DFT results

| formula | symmetry | method | result |
|---|---|---|---|
| Y3Ni2PdAl3 | P-6 | GGA-PBEsol | unit cell volume (9 atoms) 163.6 Å³ |
| HfZrAl | Pm | GGA-PBEsol | unit cell volume (6 atoms) 120.7 Å³ |
| UMn₂BiN | P2₁/m | r2SCAN+rVV10 | conventional cell volume 188.0 Å³; number of atoms in the cell 10 |
| LaNi₂P₂ | I4/mmm | r²SCAN | unit cell volume (Z = 2) 160.2 Å³ |
| InGa₂AlP₄ | I4̄ | GGA-PBEsol | unit cell volume 342.1 Å³; number of formula units Z 2; volume per atom 21.38 Å³ |
| Hf₄SSe₇ | P3m1 | rev-vdW-DF2 | cell volume V 293.7 Å³; number of formula units Z 1 |
| LaH₂I | R3̄m | vdW-DF-C09 | unit-cell volume (hexagonal axes) 480.9 Å³; number of formula units Z 6 |
| antimony triselenide | C2/m | r2SCAN+D3(BJ)-ATM+SOC | volume of the unit cell 273.1 Å³; number of formula units Z 2 |
| W₃MoSe₆Te₂ | Pmm2 | PET-OMat-S+D3(BJ) (machine-learned potential) | cell volume (12 atoms) 253.9 Å³; volume per atom 21.16 Å³ |
| SrPdSc₂O₆ | P2₁/c | r²SCAN | cell volume (Z = 8) 1057 Å³ |
| CsTi5O8 | Pm | r²SCAN | cell volume V 363.4 Å³; number of atoms in the cell 28 |
| SnTa₂O₆ | C2/c | r²SCAN | volume of the conventional unit cell (36 atoms) 466.9 Å³ |
| Cu2ZnSnSe4 | I-42m | r²SCAN | unit cell volume 369.6 Å³; number of atoms in the cell 16 |
| LaMgCuGe₂ | I4̄m2 | r²SCAN | cell volume (10 atoms) 200.4 Å³ |
| Al₅Si₄C₄N₅ | P3m1 | r2SCAN+rVV10 | unit cell volume (Z = 1) 186.7 Å³ |
| C₉H₁₁AlO₂S | P1̄ | r2SCAN+rVV10 | cell volume 494.9 Å³; number of formula units Z 2 |
| Zn₂Cd₃SSe₄ | Imm2 | GGA-PBEsol | volume of the conventional unit cell (20 atoms) 500.1 Å³ |
| SrRu₂As₂ | I4/mmm | HSE | volume of the conventional unit cell 194.8 Å³; number of atoms in the cell 10; volume per atom 19.48 Å³ |
| Mg₂InB₃ | P6̄m2 | r²SCAN | unit cell volume (Z = 2) 155.2 Å³ |
| zinc-blende GaSb | F-43m | PET-OMAD-S (machine-learned potential) | cell volume (Z = 4) 228.1 Å³ |
| Eu₂Bi₃ | Immm | PET-OMat-S (machine-learned potential) | cell volume (10 atoms) 344.2 Å³ |
| wurtzite AlAs | P63mc | GGA-PBE | conventional cell volume (4 atoms) 94.34 Å³; volume per atom 23.58 Å³ |
| AlIn₃AsBi₃ | Pmm2 | r²SCAN | unit cell volume (Z = 1) 271.9 Å³ |
| YCoSi | P4/nmm | optPBE-vdW | volume of the unit cell (6 atoms) 105.3 Å³ |
| K₂Pb₂S₃ | C2/m | GGA-PBEsol | unit cell volume (Z = 2) 449.8 Å³ |
| Li₄NiPtSe₄ | Cm | GGA-PBEsol | unit-cell volume 352.4 Å³; number of atoms in the cell 20 |
| NbSnS2Se2 | Cm | rev-vdW-DF2 | unit-cell volume (Z = 2) 296.1 Å³ |
| Cd₃MgS₃Se | P3m1 | r²SCAN | unit cell volume 204.4 Å³; number of formula units Z 1 |
| CsRb₂K₂LiBi₂ | R3̄m | rev-vdW-DF2 | unit-cell volume (hexagonal axes) 1045 Å³; number of formula units Z 3 |
| HfPd₈ | I4/mmm | r²SCAN | unit cell volume 275.9 Å³; number of formula units Z 2; volume per atom 15.33 Å³ |
| theta-TaN | P-6m2 | r²SCAN | volume of the unit cell 21.54 Å³; number of atoms in the cell 2; volume per atom 10.77 Å³ |
| Pt₃SiH₃ | P3̄m1 | GGA-PBEsol | unit cell volume (Z = 1) 70.70 Å³ |